{"formula": "MgPtSi", "sg": "F-43m", "xc": "PBEsol+SOC", "density of states within about 0.2 eV of the Fermi level [states/eV per atom]": 0.445, "mean Fermi velocity [10⁵ m/s]": 8.428, "shear modulus (Hill average) [GPa]": 31.57, "Young's modulus (Hill average) [GPa]": 87.19, "elastic constant C11 [GPa]": 165.9, "elastic constant C12 [GPa]": 99.79}
{"formula": "F-43m GaP(111)B on R-3 YI3(0001)", "xc": "r2SCAN+rVV10", "work of separation [J/m²]": 0.25, "shortest distance across [Å]": 2.91, "interface dipole [eV]": 0.86}
{"formula": "Cc BiScO3(010)/Fddd Ag2SeO4(011)", "xc": "r2SCAN+rVV10", "shortest distance across [Å]": 2.14}
{"formula": "Ge(SO3)2", "sg": "No. 14", "xc": "r2SCAN", "hole mass (at 11° from c) [m_e]": 5.1, "hole mass (along b) [m_e]": 9.9, "hole mass (at 11° from the normal to the bc plane) [m_e]": 32}
{"formula": "TlMo2O2Cl7", "sg": "No. 59", "xc": "r2SCAN+U+rVV10 and HSE06", "electronic permittivity": 3.51, "ionic permittivity": 4.04, "refractive index": 1.87, "birefringence": 0.065, "reflectance below the gap": 0.093, "electronic polarisability [Å³ per formula unit]": 31.5}
{"formula": "TiAg4", "sg": "No. 87", "xc": "r2SCAN", "theoretical band gap [eV]": 0.00}
{"formula": "MgHf3Ir4", "sg": "No. 166", "xc": "r2SCAN", "states at the Fermi level per eV per atom of its element (Hf 5d)": 0.40, "states at the Fermi level per eV per atom of its element (Ir 5d)": 0.80}
{"formula": "(010)-oriented Nb2VSe4 surface", "sg": "No. 12", "case": "5.2 Å film", "xc": "MACE-MPA-0 (machine-learned potential)", "remark": "not the ground state", "surface energy [J/m²]": 0.71}